Calculated properties

When monoclinic GaAl₂N₃ (Cm) is calculated with r²SCAN, the largest Pockels coefficient is 1.65 pm/V, the largest n3r is 16.7 pm/V and the largest n3r over the permittivity along the field is 1.76 pm/V.

When Ti2FePtSb2 (I-42d) is calculated with r²SCAN, the largest Pockels coefficient is 1.72 pm/V, the largest n3r is 147 pm/V and the largest n3r over the permittivity along the field is 4.34 pm/V.

We ran r²SCAN on rhombohedral lithium niobite (R3m) and found that its largest Pockels coefficient is 1.59 pm/V, its largest n3r is 53.5 pm/V and its largest n3r over the permittivity along the field is 2.99 pm/V.

We ran r2SCAN and r2SCAN+rVV10 on tetragonal Ag₂GaAlSe₄ (I4̄) and found that its largest Pockels coefficient is 3.58 pm/V, its largest n3r is 64.2 pm/V and its largest n3r over the permittivity along the field is 6.89 pm/V.